First-principles data

At the SevenNet-l3i5+D3(BJ) (machine-learned potential) level, In4TeSe2S in P3m1, No. 156 shows a conventional cell volume of 244.7 Å³ and a number of formula units Z of 1.
According to PBE, In4Ni3Pt in R3, No. 146 has a conventional cell volume (hexagonal axes) of 404.2 Å³, a number of formula units Z of 3 and a volume per atom of 16.84 Å³.